hexagonal U2OsAl3 (#194) | r2SCAN | phonon entropy Sph(50 K): 25.2 J/(mol K) | phonon entropy Sph(100 K): 70.8 J/(mol K) | phonon entropy Sph(200 K): 145.8 J/(mol K) | phonon entropy Sph(298 K): 198.0 J/(mol K) | phonon entropy Sph(600 K): 298.2 J/(mol K) | phonon entropy Sph(1000 K): 373.2 J/(mol K)
orthorhombic NiGaS2 (#24) | r2SCAN | phonon entropy Sph(50 K): 11.2 J/(mol K) | phonon entropy Sph(100 K): 35.6 J/(mol K) | phonon entropy Sph(200 K): 80.4 J/(mol K) | phonon entropy Sph(298 K): 114.0 J/(mol K) | phonon entropy Sph(600 K): 179.6 J/(mol K) | phonon entropy Sph(1000 K): 229.6 J/(mol K)
triclinic CrH16C8O2Br2 (#2) | r2SCAN+rVV10 | phonon entropy Sph(50 K): 46 J/(mol K) | phonon entropy Sph(100 K): 125 J/(mol K) | phonon entropy Sph(200 K): 246 J/(mol K) | phonon entropy Sph(298 K): 336 J/(mol K) | phonon entropy Sph(600 K): 574 J/(mol K) | phonon entropy Sph(1000 K): 821 J/(mol K)
trigonal SrTiTeO6 (#149) | r2SCAN | phonon entropy Sph(50 K): 13.5 J/(mol K) | phonon entropy Sph(100 K): 45.9 J/(mol K) | phonon entropy Sph(200 K): 112.5 J/(mol K) | phonon entropy Sph(298 K): 171.9 J/(mol K) | phonon entropy Sph(600 K): 303.3 J/(mol K) | phonon entropy Sph(1000 K): 412.2 J/(mol K)
triclinic Li2CoW2O8 (#2) | r2SCAN+U | phonon entropy Sph(50 K): 13 J/(mol K) | phonon entropy Sph(100 K): 51 J/(mol K) | phonon entropy Sph(200 K): 146 J/(mol K) | phonon entropy Sph(298 K): 230 J/(mol K) | phonon entropy Sph(600 K): 420 J/(mol K) | phonon entropy Sph(1000 K): 576 J/(mol K)
monoclinic copper(II) niobate (CuNb2O6) (#5) | r2SCAN | phonon entropy Sph(50 K): 9.0 J/(mol K) | phonon entropy Sph(100 K): 36.9 J/(mol K) | phonon entropy Sph(200 K): 107.1 J/(mol K) | phonon entropy Sph(298 K): 169.2 J/(mol K) | phonon entropy Sph(600 K): 303.3 J/(mol K) | phonon entropy Sph(1000 K): 413.1 J/(mol K)
monoclinic Ag(C4H4N2)(NO2) (#15) | r2SCAN+rVV10 | phonon entropy Sph(50 K): 34 J/(mol K) | phonon entropy Sph(100 K): 85 J/(mol K) | phonon entropy Sph(200 K): 162 J/(mol K) | phonon entropy Sph(298 K): 220 J/(mol K) | phonon entropy Sph(600 K): 360 J/(mol K) | phonon entropy Sph(1000 K): 494 J/(mol K)
monoclinic Ba2N2F (#15) | r2SCAN | phonon entropy Sph(50 K): 20.5 J/(mol K) | phonon entropy Sph(100 K): 56.5 J/(mol K) | phonon entropy Sph(200 K): 113.5 J/(mol K) | phonon entropy Sph(298 K): 154.0 J/(mol K) | phonon entropy Sph(600 K): 232.5 J/(mol K) | phonon entropy Sph(1000 K): 294.0 J/(mol K)
rhombohedral La2ZnCoO6 (#148) | r2SCAN+U | phonon entropy Sph(50 K): 16 J/(mol K) | phonon entropy Sph(100 K): 59 J/(mol K) | phonon entropy Sph(200 K): 148 J/(mol K) | phonon entropy Sph(298 K): 222 J/(mol K) | phonon entropy Sph(600 K): 376 J/(mol K) | phonon entropy Sph(1000 K): 499 J/(mol K)
triclinic CsH3P2O6 (#2) | r2SCAN | phonon entropy Sph(50 K): 37 J/(mol K) | phonon entropy Sph(100 K): 84 J/(mol K) | phonon entropy Sph(200 K): 160 J/(mol K) | phonon entropy Sph(298 K): 220 J/(mol K) | phonon entropy Sph(600 K): 356 J/(mol K) | phonon entropy Sph(1000 K): 484 J/(mol K)
monoclinic Rb5LiNiSi2O8 (#15) | r2SCAN+U | phonon entropy Sph(50 K): 70 J/(mol K) | phonon entropy Sph(100 K): 173 J/(mol K) | phonon entropy Sph(200 K): 332 J/(mol K) | phonon entropy Sph(298 K): 452 J/(mol K) | phonon entropy Sph(600 K): 704 J/(mol K) | phonon entropy Sph(1000 K): 908 J/(mol K)
tetragonal BaNdCuO2(BO3) (#100) | r2SCAN | phonon entropy Sph(50 K): 15.3 J/(mol K) | phonon entropy Sph(100 K): 54.9 J/(mol K) | phonon entropy Sph(200 K): 133.2 J/(mol K) | phonon entropy Sph(298 K): 195.3 J/(mol K) | phonon entropy Sph(600 K): 326.7 J/(mol K) | phonon entropy Sph(1000 K): 434.7 J/(mol K)
Tb2Co(SO4)2(TeO3)2 (P-1) | r2SCAN+U | phonon entropy Sph(50 K): 38 J/(mol K) | phonon entropy Sph(100 K): 124 J/(mol K) | phonon entropy Sph(200 K): 290 J/(mol K) | phonon entropy Sph(298 K): 424 J/(mol K) | phonon entropy Sph(600 K): 718 J/(mol K) | phonon entropy Sph(1000 K): 966 J/(mol K)
monoclinic Sr3Y2UP6 (#12) | r2SCAN+rVV10 | phonon entropy Sph(50 K): 31 J/(mol K) | phonon entropy Sph(100 K): 114 J/(mol K) | phonon entropy Sph(200 K): 266 J/(mol K) | phonon entropy Sph(298 K): 373 J/(mol K) | phonon entropy Sph(600 K): 574 J/(mol K) | phonon entropy Sph(1000 K): 725 J/(mol K)
monoclinic Bi3SbS6 (#11) | r2SCAN+rVV10 | phonon entropy Sph(50 K): 68 J/(mol K) | phonon entropy Sph(100 K): 157 J/(mol K) | phonon entropy Sph(200 K): 293 J/(mol K) | phonon entropy Sph(298 K): 384 J/(mol K) | phonon entropy Sph(600 K): 553 J/(mol K) | phonon entropy Sph(1000 K): 680 J/(mol K)
cubic YNi2 (#227) | r2SCAN | phonon entropy Sph(50 K): 8.4 J/(mol K) | phonon entropy Sph(100 K): 32.1 J/(mol K) | phonon entropy Sph(200 K): 72.9 J/(mol K) | phonon entropy Sph(298 K): 100.5 J/(mol K) | phonon entropy Sph(600 K): 151.2 J/(mol K) | phonon entropy Sph(1000 K): 189.0 J/(mol K)